First-principles data

Calculations on the magnesium zirconium sulfide MgZrS2 (#123) with DFT-PBEsol yield a volume of the unit cell of 69.52 Å³ and a number of formula units Z of 1.
With DFT-PBEsol, we obtain for wurtzite gallium phosphide a volume of the unit cell (4 atoms) of 82.46 Å³ and a volume per atom of 20.62 Å³.
With DFT (r2SCAN), we obtain for Sr2Pd2Mn2Si3Ge (#5) (remark: doubtful) a volume of the unit cell of 379.6 Å³, a number of atoms in the cell of 20 and a volume per atom of 18.98 Å³.
Calculations on Mg2NbCu3 (P4/mmm) with r2SCAN+SOC yield a volume of the unit cell of 89.83 Å³, a number of formula units Z of 1 and a volume per atom of 14.97 Å³.
Calculations on MnFeB2 (Pmn21) with DFT (r2SCAN) yield a volume of the unit cell of 65.92 Å³ and a number of formula units Z of 2.
With BEEF-vdW, we obtain for the Nb-V-Au-Al compound NbVAu2Al2 (#12) a volume of the unit cell of 198.6 Å³, a number of formula units Z of 2 and a volume per atom of 16.55 Å³.
Calculations on NaLaTi2O6 (Fm-3m) with DFT-PBE yield a volume of the unit cell (Z = 4) of 474.5 Å³.
Calculations on thallium monoselenide (#194) with PET-OMAD-S (machine-learned potential) yield a volume of the unit cell (4 atoms) of 128.6 Å³ and a volume per atom of 32.15 Å³.